## HfZrPtAu (P4mm)
OFR2 results
unit cell volume: 74.75 Å³
number of atoms in the cell: 4

## NaNiC2 (Amm2)
r2SCAN results
cell volume (Z = 2): 101.1 Å³
volume per atom: 12.64 Å³

## K3Cu3Th2S7 (Cmcm)
BEEF-vdW results
volume of the unit cell (60 atoms): 1468 Å³

## MnFe3 (Pm-3m)
LDA results
remark: doubtful
cell volume: 39.45 Å³
number of atoms in the cell: 4
volume per atom: 9.864 Å³

## AuCu3-type YSn3 (Pm-3m)
PBEsol results
volume of the unit cell: 100.2 Å³
number of formula units Z: 1

## La2Rh (Pnma)
r2SCAN results
volume of the conventional unit cell: 341.2 Å³
number of formula units Z: 4

## CaEuCu2As2 (P-3m1)
r2SCAN results
cell volume (Z = 1): 122.6 Å³

## YB4 (P4/mbm)
revTPSS results
cell volume V (20 atoms): 200.2 Å³
volume per atom: 10.01 Å³

## LuNi5 (P6/mmm)
PBEsol results
unit cell volume (6 atoms): 76.49 Å³
volume per atom: 12.75 Å³

## Ni2GaGe2 (P-3m1)
r2SCAN results
conventional cell volume: 70.50 Å³
number of formula units Z: 1

## C15 HfMo2
PBEsol results
volume of the unit cell (Z = 8): 420.9 Å³

## Li3SbS4 (I-42m)
r2SCAN+rVV10 results
cell volume: 325.1 Å³
number of formula units Z: 2

## Te2Se (Cmcm)
rev-vdW-DF2 results
volume of the conventional unit cell (12 atoms): 376.7 Å³

## ZrSiC2 (P63mc)
MACE-MPA-0 (machine-learned potential) results
unit-cell volume (Z = 2): 106.6 Å³

## Pb5Se4Te (R3m)
Hartree-Fock results
unit-cell volume (hexagonal axes, 30 atoms): 1228 Å³

## Sr2FeNbO6 (P2_1/c)
PET-OMat-S (machine-learned potential) results
remark: not the ground state; doubtful
conventional cell volume (Z = 2): 250.4 Å³
volume per atom: 12.52 Å³